Simulation summary

Hf₂Co (No. 140) | PBEsol+DMFT | Sommerfeld coefficient: 8.478 mJ/(mol K²)